Task: estimate the r2SCAN meta-GGA result for cubic SrIrTlH₆ (F4̄3m).
Answer: volume 13.3 Å³ per atom

Task: estimate the r2SCAN meta-GGA result for tetragonal Ti₂NbP₂ (P4/mbm).
Answer: volume 14.7 Å³ per atom